[r²SCAN+rVV10 shifted to the HSE06 gap] FrSe4Y (space group P4/nbm): n(0) = 2.56, high-frequency dielectric constant = 6.56, real part of the complex refractive index at 589 nm = 2.83, optical birefringence (λ → ∞) = 0.459, Δn(589 nm) = 0.639, E_onset (direct absorption, α = 1/μm) = 2.46 eV
[r²SCAN+rVV10 shifted to the HSE06 gap] Br6KLaMg (space group P-31c): n(0) = 1.75, high-frequency dielectric constant = 3.05, real part of the complex refractive index at 589 nm = 1.78, optical birefringence (λ → ∞) = 0.032, Δn(589 nm) = 0.036, reciprocal dispersive power = 34
[r²SCAN shifted to the HSE06 gap] Sr4MnN4 (space group P-1): n(0) = 3.06, high-frequency dielectric constant = 9.35, real part of the complex refractive index at 589 nm = 2.50, optical birefringence (λ → ∞) = 0.223, Δn(589 nm) = 0.467, E_onset (direct absorption, α = 1/μm) = 0.89 eV
[r²SCAN shifted to the HSE06 gap] Rb2ClF6 (space group I4/mmm): n(0) = 1.86, high-frequency dielectric constant = 3.45, real part of the complex refractive index at 589 nm = 2.54, optical birefringence (λ → ∞) = 0.480, Δn(589 nm) = 2.106, E_onset (direct absorption, α = 1/μm) = 2.06 eV
[r²SCAN shifted to the HSE06 gap] B2Na3O6Pr (space group P2_1/c): n(0) = 1.64, high-frequency dielectric constant = 2.70, real part of the complex refractive index at 589 nm = 1.66, optical birefringence (λ → ∞) = 0.022, Δn(589 nm) = 0.023, reciprocal dispersive power = 54
[r²SCAN+U+rVV10 shifted to the HSE06 gap] Cl4MgMn (space group R-3m): n(0) = 1.76, high-frequency dielectric constant = 3.10, real part of the complex refractive index at 589 nm = 1.79, optical birefringence (λ → ∞) = 0.034, Δn(589 nm) = 0.037, reciprocal dispersive power = 46
[r²SCAN+rVV10 shifted to the HSE06 gap] C28H26N4S4 (space group P-1): n(0) = 2.73, high-frequency dielectric constant = 7.44, optical birefringence (λ → ∞) = 2.314, Δn(589 nm) = 2.014, E_onset (direct absorption, α = 1/μm) = 1.21 eV, theoretical blueshift of the absorption onset from the bandgap = 0.01 eV
[r²SCAN+rVV10 shifted to the HSE06 gap] Na2PrSe4Sm (space group P2/m): n(0) = 2.40, high-frequency dielectric constant = 5.76, real part of the complex refractive index at 589 nm = 2.59, optical birefringence (λ → ∞) = 0.139, Δn(589 nm) = 0.190, E_onset (direct absorption, α = 1/μm) = 3.24 eV
[r²SCAN+U shifted to the HSE06 gap] Ba2Fe4O11Sm2 (space group Cmmm): n(0) = 2.20, high-frequency dielectric constant = 4.83, real part of the complex refractive index at 589 nm = 2.28, optical birefringence (λ → ∞) = 0.026, Δn(589 nm) = 0.029, reciprocal dispersive power = 18
[r²SCAN shifted to the HSE06 gap] Cl2CsF8Li (space group C2/m): n(0) = 1.65, high-frequency dielectric constant = 2.73, real part of the complex refractive index at 589 nm = 1.68, optical birefringence (λ → ∞) = 0.422, Δn(589 nm) = 0.458, reciprocal dispersive power = 32
[r²SCAN+rVV10 shifted to the HSE06 gap] C8H16CuN4O2 (space group P-1): n(0) = 1.63, high-frequency dielectric constant = 2.66, real part of the complex refractive index at 589 nm = 1.65, optical birefringence (λ → ∞) = 0.241, Δn(589 nm) = 0.265, reciprocal dispersive power = 38
[r²SCAN+rVV10 shifted to the HSE06 gap] FrS8Y5 (space group C2/m): n(0) = 2.27, high-frequency dielectric constant = 5.13, real part of the complex refractive index at 589 nm = 2.38, optical birefringence (λ → ∞) = 0.086, Δn(589 nm) = 0.106, reciprocal dispersive power = 14